First-principles data

r²SCAN+rVV10 with HSE06 band edges gives V_Ga in Ga₂InAs₃ in Cc, no. 9 (site 4a at 0.5 0.25 -0.0) a luminescence band width at 300 K for capture of a hole by the defect with charge 0 of 0.30 eV.

r²SCAN+rVV10 gives Rb2Po5 in C2/m an average Bader volume per Rb atom of 30.1 Å³ and an average Bader volume per Po atom of 46.8 Å³.

r2SCAN predicts that GaZn₁₁Sc in C2/m, no. 12 has a compression modulus of 94 GPa.

r2SCAN predicts that SnAlPt₂ in P2₁/m, no. 11 has an average Bader volume per Pt atom of 24.0 Å³, an average Bader volume per Al atom of 5.9 Å³ and an average Bader volume per Sn atom of 18.2 Å³.